First-principles data

r2SCAN+rVV10 run on SrCa2Se3 (P-3m1) finished: modulus of elasticity in shear = 34.6 GPa, E = 84.8 GPa, transverse contraction ratio = 0.22, volumetric mass density = 4.11 g/cc, B = 51.3 GPa, universal anisotropy = 0.47
r²SCAN run on HfSiAs (#129) finished: modulus of elasticity in shear = 86.5 GPa, E = 213 GPa, transverse contraction ratio = 0.23, volumetric mass density = 8.82 g/cc, B = 131 GPa, universal anisotropy = 0.37
r2SCAN+rVV10 run on Sr₂CaF₆ (#164) finished: modulus of elasticity in shear = 37 GPa, E = 97 GPa
r²SCAN run on Y2FeNi (Amm2) finished: modulus of elasticity in shear = 29.2 GPa, E = 76.9 GPa, transverse contraction ratio = 0.32, volumetric mass density = 5.69 g/cc, B = 69.1 GPa, universal anisotropy = 0.81
r2SCAN+U run on CuFeV₄O₁₂ (#5) finished: modulus of elasticity in shear = 30.4 GPa, E = 79.4 GPa, transverse contraction ratio = 0.31, volumetric mass density = 3.58 g/cc, B = 67.5 GPa, universal anisotropy = 0.13
r²SCAN run on Ni₁₅Al₄Sn (#123) finished: modulus of elasticity in shear = 96.4 GPa, E = 249 GPa, transverse contraction ratio = 0.29, volumetric mass density = 8.14 g/cc, B = 198 GPa, universal anisotropy = 1.1
r2SCAN+rVV10 run on SnSbTe₃ (#11) finished: modulus of elasticity in shear = 11.3 GPa, E = 30.4 GPa, transverse contraction ratio = 0.35, volumetric mass density = 6.40 g/cc, B = 33.4 GPa, universal anisotropy = 0.26
r²SCAN run on TiTa6Nb (Amm2) finished: modulus of elasticity in shear = 54.8 GPa, E = 149 GPa, transverse contraction ratio = 0.36, volumetric mass density = 14.2 g/cc, B = 178 GPa, universal anisotropy = 0.07
r2SCAN+U run on Ag7CoF12 (P-1) finished: modulus of elasticity in shear = 12.4 GPa, E = 34.5 GPa, transverse contraction ratio = 0.39, volumetric mass density = 6.22 g/cc, B = 45.5 GPa, universal anisotropy = 2.8
r2SCAN+rVV10 run on SrPbO2 (P21/m) finished: modulus of elasticity in shear = 37 GPa, E = 95 GPa
r²SCAN run on Co₃GeN (#63) finished: modulus of elasticity in shear = 80.9 GPa, E = 213 GPa, transverse contraction ratio = 0.32, volumetric mass density = 8.51 g/cc, B = 195 GPa, universal anisotropy = 0.40
r²SCAN run on Ba₈Hf₃Sb₄O₂₄ (#65) finished: modulus of elasticity in shear = 85 GPa, E = 211 GPa
r2SCAN+rVV10 run on Pd₂HfS₆ (#166) finished: modulus of elasticity in shear = 23 GPa, E = 59 GPa
r2SCAN+U+rVV10 run on CaCu₂O₃ (#59) finished: modulus of elasticity in shear = 34 GPa, E = 85 GPa
r²SCAN run on Ca2Ir2Ga (C2/c) finished: modulus of elasticity in shear = 35.5 GPa, E = 94.3 GPa, transverse contraction ratio = 0.33, volumetric mass density = 8.53 g/cc, B = 89.6 GPa, universal anisotropy = 0.50
r2SCAN+U+rVV10 run on MoOF (#156) finished: modulus of elasticity in shear = 45.4 GPa, E = 113 GPa, transverse contraction ratio = 0.24, volumetric mass density = 5.71 g/cc, B = 41.2 GPa, universal anisotropy = 7.3
r²SCAN run on Ca₅Ga₂Al (#140) finished: modulus of elasticity in shear = 20.0 GPa, E = 49.8 GPa, transverse contraction ratio = 0.25, volumetric mass density = 2.55 g/cc, B = 32.5 GPa, universal anisotropy = 1.1
r²SCAN run on NaZnP (P4/nmm) finished: modulus of elasticity in shear = 30 GPa, E = 75 GPa
r²SCAN run on Y₂Cr₂C₃ (#12) finished: modulus of elasticity in shear = 77.7 GPa, E = 200 GPa, transverse contraction ratio = 0.28, volumetric mass density = 5.59 g/cc, B = 154 GPa, universal anisotropy = 0.63
r²SCAN run on CaMgTi₂O₆ (#15) finished: modulus of elasticity in shear = 33.7 GPa, E = 88.6 GPa, transverse contraction ratio = 0.32, volumetric mass density = 3.40 g/cc, B = 70.1 GPa, universal anisotropy = 1.8
r²SCAN run on Sr3Rh7Ga2 (R-3m) finished: modulus of elasticity in shear = 54.3 GPa, E = 142 GPa, transverse contraction ratio = 0.31, volumetric mass density = 8.53 g/cc, B = 125 GPa, universal anisotropy = 0.19
r²SCAN run on Na₃Sc(BO₃)₂ (#14) finished: modulus of elasticity in shear = 37.3 GPa, E = 96.9 GPa, transverse contraction ratio = 0.30, volumetric mass density = 2.91 g/cc, B = 62.6 GPa, universal anisotropy = 6.1
r2SCAN+rVV10 run on Th₄PdAg (#97) finished: modulus of elasticity in shear = 25 GPa, E = 67 GPa
r²SCAN run on cubic perovskite CsYbF₃ finished: modulus of elasticity in shear = 27.5 GPa, E = 70.7 GPa, transverse contraction ratio = 0.28, volumetric mass density = 6.23 g/cc, B = 54.6 GPa, universal anisotropy = 1.0